{"formula": "In4P2AsSb", "sg": "P3m1", "xc": "r²SCAN", "unit-cell volume (8 atoms) [Å³]": 229.5, "volume per atom [Å³]": 28.68}